Computed values

Task: estimate the r2SCAN+U result for double perovskite WMnBa2O6 (space group No. 225) (at 600 K).
Answer: ω at 50% κph accumulation (100 nm grains) 77 1/cm and ω at 90% κph accumulation (100 nm grains) 356 1/cm

Task: estimate the r²SCAN result for SmB3O6 (space group No. 15) (at 600 K).
Answer: ω at 50% κph accumulation (100 nm grains) 204 1/cm and ω at 90% κph accumulation (100 nm grains) 856 1/cm